We ran r2SCAN on the (0001) surface of Gd5Fe2B6 in R-3m (ending in 2 Gd over Fe and, on the other side, ending in Gd over 2 Gd) and found that its γ_avg is 0.85 J/m² and its average tensile surface stress (τ11 + τ22)/2 is 1.2 N/m. We ran r2SCAN on a (1 1 1)-oriented surface of BaPt2 in Fd-3m (terminated by Pt over Ba and, on the other side, terminated by Ba over 3 Pt) and found that its γ_avg is 0.97 J/m² and its average tensile surface stress (τ11 + τ22)/2 is 2.9 N/m. We ran r2SCAN on a (10-12)-oriented surface of HoCuPb in P6_3mc (terminated by Cu over Pb and, on the other side, terminated by Pb over Ho2Cu) and found that its γ_avg is 1.14 J/m² and its average tensile surface stress (τ11 + τ22)/2 is 1.1 N/m. When the (0001) surface of Li9Al4Sn5 in P-3m1 (ending in Li over Sn) is calculated with r2SCAN, the γ_avg is 0.18 J/m² and the average tensile surface stress (τ11 + τ22)/2 is 1.2 N/m. We ran r2SCAN on the (001) surface of Sr2Zn4Ga3Sn in P-4m2 (ending in Sr over Ga and, on the other side, ending in Zn over GaSn) and found that its γ_avg is 1.04 J/m² and its average tensile surface stress (τ11 + τ22)/2 is -0.1 N/m. We ran r2SCAN on a (10-11)-oriented surface of CaCu5-type LaNi5 in P6/mmm (terminated by a half-occupied layer of Ni over Ni and Ni and, on the other side, terminated by a half-occupied layer of Ni over LaNi2) and found that its γ_avg is 1.93 J/m² and its average tensile surface stress (τ11 + τ22)/2 is 1.7 N/m. We ran r2SCAN on a (1 1 0)-oriented surface of brownmillerite Ca2MnGaO5 in Ima2 (terminated by Mn over CaO and, on the other side, terminated by CaO over 2 O) and found that its γ_avg is 1.48 J/m² and its average tensile surface stress (τ11 + τ22)/2 is 0.6 N/m. When the (100) surface of cubic perovskite CsCdF3 in Pm-3m (ending in CsF over CdF2 and, on the other side, ending in CdF2 over CsF) is calculated with r2SCAN, the γ_avg is 0.43 J/m², the onset of empty surface states below the bulk CB edge is 0.37 eV and the average tensile surface stress (τ11 + τ22)/2 is 1.0 N/m. We ran r2SCAN on a (0 0 1)-oriented surface of Y2Pt3CuSi4 in P-4m2 (terminated by Pt over 2 Si and, on the other side, terminated by Y over Si) and found that its γ_avg is 1.82 J/m² and its average tensile surface stress (τ11 + τ22)/2 is 1.4 N/m. We ran r2SCAN on a (1 1 2)-oriented surface of tetragonal Ta5Si3 (terminated by Si over 2 Ta and, on the other side, terminated by Ta over 4 Si) and found that its γ_avg is 2.42 J/m² and its average tensile surface stress (τ11 + τ22)/2 is 2.8 N/m. We ran r2SCAN on a (0 0 1)-oriented surface of HfNiZn5 in P4/mmm (terminated by HfZn over 2 Zn and, on the other side, terminated by 2 Zn over Ni) and found that its γ_avg is 1.54 J/m² and its average tensile surface stress (τ11 + τ22)/2 is 1.5 N/m. We ran r2SCAN on a (1 0 0)-oriented surface of Y2NiPt3Ge4 in P-4m2 (terminated by YNiPtGe2 over YPt2Ge2 and, on the other side, terminated by YPt2Ge2 over YNiPtGe2) and found that its γ_avg is 1.24 J/m² and its average tensile surface stress (τ11 + τ22)/2 is 2.7 N/m. When a (1 0 0)-oriented surface of Hf4TiC5 in I4/m (terminated by TiC over HfC and, on the other side, terminated by HfC over HfC and HfC) is calculated with r2SCAN, the γ_avg is 2.57 J/m² and the average tensile surface stress (τ11 + τ22)/2 is 1.2 N/m. We ran r2SCAN on the (010) surface of Sc4Se3S in Cmmm (ending in Sc over 2 Se and, on the other side, ending in Sc2SeS over Sc) and found that its γ_avg is 0.54 J/m² and its average tensile surface stress (τ11 + τ22)/2 is 2.1 N/m. When the (20-1) surface of Ag2Ga2TeS3 in C2 (ending in S over Ga and, on the other side, ending in Ag over S) is calculated with r2SCAN, the γ_avg is 0.37 J/m² and the average tensile surface stress (τ11 + τ22)/2 is -0.2 N/m. When a (11-20)-oriented surface of Rh6Sn5B2 in P-62m (terminated by a half-occupied layer of Sn over 2 Sn and, on the other side, terminated by a half-occupied layer of Sn over Sn2B2) is calculated with r2SCAN, the γ_avg is 1.24 J/m² and the average tensile surface stress (τ11 + τ22)/2 is 0.6 N/m.